Calculated properties

formula, symmetry, functional, effective electron mass m*e (∥ [101̄]) [m_e], electron effective mass along b [m_e], mn* at 26° to the bc-plane normal [m_e]
BiMnWO₆, #9, r2SCAN+U, 2.1, 2.2, 3.0